Within DFT-r2SCAN, orthorhombic Rh2PtSn2 [Cmc21, orthorhombic] is found to have a 400–700 nm absorption cross section per volume of a sphere in water in the small-particle limit of 15 μm²/μm³ and a 700–1350 nm absorption cross section per volume of a sphere in water in the small-particle limit of 5.0 μm²/μm³.
trigonal Pt3CuAg2 [P-3m1, trigonal] was studied in DFT-r2SCAN, where its 400–700 nm absorption cross section per volume of a sphere in water in the small-particle limit equals 20 μm²/μm³ and its 700–1350 nm absorption cross section per volume of a sphere in water in the small-particle limit equals 3.7 μm²/μm³.